Se1 Te2 in No. 186, at 300 K; r²SCAN+rVV10; frequency below which phonons contribute 50% of κL 34 cm^-1; frequency below which phonons contribute 90% of κL 103 cm^-1
A15 W, at 600 K; r2SCAN; frequency below which phonons contribute 50% of κL 110 cm^-1; frequency below which phonons contribute 90% of κL 173 cm^-1
Ge3 O4 in No. 135, at 600 K; r2SCAN; frequency below which phonons contribute 50% of κL 52 cm^-1; frequency below which phonons contribute 90% of κL 212 cm^-1
As1 Ba1 Mg1 P1 Sr1 in No. 36, at 300 K; r²SCAN+rVV10; frequency below which phonons contribute 50% of κL 42 cm^-1; frequency below which phonons contribute 90% of κL 127 cm^-1